DFT results

We ran r²SCAN on calcite-type aluminium orthoborate(01-18) surface (O termination above AlBO, from the bulk band edges) and found that its surface electron affinity is 1.15 eV.